Computed values

| Crystal | Symmetry | System | Theory | Remark | Result |
|---|---|---|---|---|---|
| YPS4 | I41/acd | Ca on Y's site, site 8a at 0 0.25 0.38 | r2SCAN with HSE06 band edges | - | number of unpaired electrons in the +1 charge state 0.00; number of unpaired electrons in the 0 charge state 1; number of unpaired electrons in the -1 charge state 0.00 |
| rhombohedral Bi6TeO12 | R-3 | iron substitutional on tellurium | r2SCAN+rVV10 with HSE06 band edges | further charges may be stable | number of unpaired electrons in the +3 charge state 1; number of unpaired electrons in the +2 charge state 4; number of unpaired electrons in the +1 charge state 3; number of unpaired electrons in the -1 charge state 3; number of unpaired electrons in the -2 charge state 4; number of unpaired electrons in the -3 charge state 5 |
| monoclinic Ta2Ca2O7 | C2/m | fluorine substitutional on oxygen, crystallographic position 8j, x/a = 0.23, y/b = 0.16, z/c = 0.21 | r2SCAN with HSE06 band edges | - | number of unpaired electrons in the +1 charge state 0.00; number of unpaired electrons in the 0 charge state 1; number of unpaired electrons in the -1 charge state 0.00 |
| rhombohedral ThNF | R-3m | nitrogen-site vacancy | r2SCAN with HSE06 band edges | - | number of unpaired electrons in the +3 charge state 0.00; number of unpaired electrons in the +2 charge state 1; number of unpaired electrons in the +1 charge state 0.00 |